DFT results

LaZn intermetallic in Pm-3m, No. 221 was studied in GGA-PBEsol, where its average linear thermal expansion coefficient at 300 K equals 11.44 10⁻⁶/K, its Grüneisen parameter at 300 K equals 1.097, its Cp at 300 K equals 50.96 J/(mol K) and its entropy at 298.15 K equals 95.96 J/(mol K).
Within GGA-PBEsol, antifluorite K2S is found to have an average linear thermal expansion coefficient at 300 K of 26.72 10⁻⁶/K, a Grüneisen parameter at 300 K of 1.330, a Cp at 300 K of 74.67 J/(mol K) and an entropy at 298.15 K of 118.23 J/(mol K). As measured, it has a heat capacity of 74.68 J/(mol K) (298.15 K).
rock-salt BaS in Fm-3m was studied in GGA-PBEsol, where its average linear thermal expansion coefficient at 300 K equals 12.89 10⁻⁶/K, its Grüneisen parameter at 300 K equals 1.442, its Cp at 300 K equals 48.86 J/(mol K) and its entropy at 298.15 K equals 78.66 J/(mol K). As measured, it has a linear thermal expansion coefficient of 12 10⁻⁶/K (cubic, 298 to 1273 K), a heat capacity of 11.8 cal/(mol K) (293 K) and a standard entropy of 78.2 J/(mol K) (cubic, 298 K).
rubidium potassium chloride (RbKCl2) in P4/mmm, No. 123 was studied in PET-OMAD-S (machine-learned potential), where its average linear thermal expansion coefficient at 300 K equals 39.80 10⁻⁶/K, its Grüneisen parameter at 300 K equals 1.624, its Cp at 300 K equals 103.44 J/(mol K) and its entropy at 298.15 K equals 182.12 J/(mol K).